{"compound": "BaSr4O5", "space_group": "C2/m", "system": "(010) surface, 3.7 Å film", "method": "HSE06", "computed minimum direct energy gap [eV]": 2.942}
{"compound": "SnPb₄Se₅", "space_group": "R3̄m", "method": "GW (G₀W₀@r2SCAN)", "computed minimum direct energy gap [eV]": 0.386}
{"compound": "wurtzite CdO(112̄0) surface", "space_group": "P6₃mc", "system": "3.6-Å-thick slab", "method": "HSEsol", "computed minimum direct energy gap [eV]": 2.597, "experimental value": "CdO (Fm-3m): smallest direct gap 2.22 eV (polycrystal, optical, degenerate n-type, annealed at 800 C, Burstein-shifted, photocurrent spectroscopy)"}
{"compound": "BaLiSb", "space_group": "P6₃/mmc", "method": "GW (G₀W₀@HSE06)", "computed minimum direct energy gap [eV]": 1.781}
{"compound": "isokite (MgCaPO₄F)", "system": "+3.38% [100]/[010] shear strain", "method": "r2SCAN+D4", "computed minimum direct energy gap [eV]": 6.614}
{"compound": "HfSn3S6Se2", "space_group": "P3m1", "system": "+1.5% biaxial strain in the (10-10) plane", "method": "r2SCAN+rVV10", "computed minimum direct energy gap [eV]": 1.248}
{"compound": "Li2GeSe3", "space_group": "Imm2", "system": "+2% biaxial strain in the (001) plane, other dimensions held", "method": "HSE06", "computed minimum direct energy gap [eV]": 1.566, "elastic strain energy [meV atom⁻¹]": 4.240, "average in-plane stress (σxx + σyy)/2 (tensile > 0) [GPa]": 1.377}
{"compound": "Ga₂MgSe₂Te₂", "space_group": "C2", "system": "biaxial ε∥ = +2%, (100) plane", "method": "BEEF-vdW", "computed minimum direct energy gap [eV]": 1.236}
{"compound": "BaHOCl", "space_group": "P63mc", "system": "on the lattice of BaHOBr", "method": "PBEsol+D3(BJ)", "computed minimum direct energy gap [eV]": 4.668}
{"compound": "InCd₂PN₄", "space_group": "Pmn2₁", "method": "WC", "computed minimum direct energy gap [eV]": 0.230}
{"compound": "AlInCu₂O₄", "space_group": "C2/m", "method": "DD-r2SCANH", "computed minimum direct energy gap [eV]": 3.037}
{"compound": "CdCaPH", "space_group": "P6₃mc", "system": "biaxial ε∥ = +2%, (0001) plane", "method": "HSE06", "computed minimum direct energy gap [eV]": 1.979, "elastic strain energy [meV atom⁻¹]": 5.235, "average in-plane stress (σxx + σyy)/2 (tensile > 0) [GPa]": 2.218}